Within r2SCAN+SOC, hole transport in SrGe$_{4}$O$_{9}$ [#150] (remark: The holes are so heavy that they may hop rather than move in bands, which the calculation assumes) is found to have a (S²σ/τ)_max at T = 300 K of 15 ×10¹⁰ W/(m K² s), a (S²σ/τ)_max at T = 600 K of 12 ×10¹⁰ W/(m K² s) and a (S²σ/τ)_max at T = 900 K of 11 ×10¹⁰ W/(m K² s).